Within optB88-vdW, Hf2TiSiO8 in I-4m2 is found to have a volume of the unit cell of 274.8 Å³ and a number of formula units Z of 2.